Simulation summary

Calculations on holes in CaMgS2 (R-3m) with HSE06+SOC yield a Seebeck coefficient at 600 K (doping 1e+18 per cm³) of 617 μV/K, a Seebeck coefficient at 600 K (doping 1e+19 per cm³) of 421 μV/K, a Seebeck coefficient at 600 K (doping 1e+20 per cm³) of 244 μV/K and a Seebeck coefficient at 600 K (doping 1e+21 per cm³) of 114 μV/K.